Computed values

At the r2SCAN level, MgPtCuIn in F-43m shows a states at the Fermi level of 0.28 per eV per atom.